Within first-order quasi-harmonic phonons in HSE06 (with r2SCAN's k-mesh correction), MgTi3N4 (Cmmm) is found to have a mean linear thermal expansion at 300 K by HSE06 of 7.7 10⁻⁶/K, a mean linear thermal expansion from 300 to 1000 K by HSE06 of 9.5 10⁻⁶/K, a mean Grüneisen parameter at 300 K by HSE06 of 1.92, a thermal pressure coefficient at 300 K by HSE06 of 6.08 MPa/K, a Reuss bulk modulus at 300 K by HSE06 of 260.4 GPa and a heat capacity at constant pressure at 300 K by HSE06 of 146.4 J/(mol K).
Within DFT-r2SCAN, ThRuSb<sub>2</sub> (P4/nmm) is found to have an energy above hull of 10 meV/atom, a cohesive energy of 5.06 eV/atom, a states at Fermi level of 0.44 per eV per atom, an unenhanced Sommerfeld coefficient of 4.20 mJ/(mol K²), a density of 9.89 g/cm³ and a formation energy with spin-orbit coupling of -0.726 eV/atom.
PtSiBi (C2/m) was studied in DFT-r2SCAN, where its energy above hull equals 99 meV/atom, its cohesive energy equals 4.57 eV/atom, its states at Fermi level equals 0.30 per eV per atom, its unenhanced Sommerfeld coefficient equals 2.13 mJ/(mol K²), its density equals 11.15 g/cm³ and its formation energy with spin-orbit coupling equals -0.320 eV/atom.
Within r2SCAN+rVV10, NaSrPu<sub>2</sub>Te<sub>4</sub> (P2/m) is found to have an energy above hull of 9 meV/atom, a cohesive energy of 4.12 eV/atom, a states at Fermi level of 0.81 per eV per atom, an unenhanced Sommerfeld coefficient of 15.28 mJ/(mol K²), a density of 6.79 g/cm³ and a formation energy with spin-orbit coupling of -1.516 eV/atom.